Simulation summary

## Rb₃FeS₃ [P2₁/c], for T = 300 K
r²SCAN+rVV10 results
median mean free path of heat-carrying phonons: 6.3 nm
thermal-conductivity-weighted median phonon group velocity: 1.4 km s⁻¹
thermal-conductivity-weighted median phonon lifetime: 4.3 ps

## NiAs-type IrSn, for T = 300 K
r²SCAN results
median mean free path of heat-carrying phonons: 17 nm
thermal-conductivity-weighted median phonon group velocity: 2.1 km s⁻¹
thermal-conductivity-weighted median phonon lifetime: 7.9 ps

## TaVO₅ [P4/n], for T = 300 K
r²SCAN results
median mean free path of heat-carrying phonons: 19 nm
thermal-conductivity-weighted median phonon group velocity: 2.7 km s⁻¹
thermal-conductivity-weighted median phonon lifetime: 7.2 ps

## orthorhombic NiGe [Pnma], at 300 K
r²SCAN results
median mean free path of heat-carrying phonons: 17 nm
thermal-conductivity-weighted median phonon group velocity: 2.7 km s⁻¹
thermal-conductivity-weighted median phonon lifetime: 5.9 ps

## MgS [F-43m], at 300 K
r²SCAN results
median mean free path of heat-carrying phonons: 65 nm
thermal-conductivity-weighted median phonon group velocity: 3.6 km s⁻¹
thermal-conductivity-weighted median phonon lifetime: 16 ps

## Gd₄Si₃S₁₂ [R3c], for T = 600 K
r²SCAN results
median mean free path of heat-carrying phonons: 2.4 nm
thermal-conductivity-weighted median phonon group velocity: 1.7 km s⁻¹
thermal-conductivity-weighted median phonon lifetime: 1.7 ps

## NiAl₂S₄ [P4₁22], for T = 300 K
r²SCAN results
median mean free path of heat-carrying phonons: 160 nm
thermal-conductivity-weighted median phonon group velocity: 4.3 km s⁻¹
thermal-conductivity-weighted median phonon lifetime: 35 ps

## antifluorite Mg2Ge [Fm-3m], at 300 K
r²SCAN results
median mean free path of heat-carrying phonons: 14 nm
thermal-conductivity-weighted median phonon group velocity: 2.8 km s⁻¹
thermal-conductivity-weighted median phonon lifetime: 5.1 ps

## stannite-type CuZn₂InSe₄, for T = 300 K
r²SCAN results
median mean free path of heat-carrying phonons: 120 nm
thermal-conductivity-weighted median phonon group velocity: 2.2 km s⁻¹
thermal-conductivity-weighted median phonon lifetime: 54 ps

## CaY₂Si₂S₈ [Cc], for T = 300 K
r²SCAN results
median mean free path of heat-carrying phonons: 6.3 nm
thermal-conductivity-weighted median phonon group velocity: 2.3 km s⁻¹
thermal-conductivity-weighted median phonon lifetime: 2.4 ps

## ordered MnSe₁.₅S₀.₅ [Pm], for T = 300 K
r²SCAN+rVV10 results
median mean free path of heat-carrying phonons: 52 nm
thermal-conductivity-weighted median phonon group velocity: 2.3 km s⁻¹
thermal-conductivity-weighted median phonon lifetime: 19 ps

## Hg2SiTe4 [I-4], at 300 K
r²SCAN+rVV10 results
median mean free path of heat-carrying phonons: 85 nm
thermal-conductivity-weighted median phonon group velocity: 1.5 km s⁻¹
thermal-conductivity-weighted median phonon lifetime: 44 ps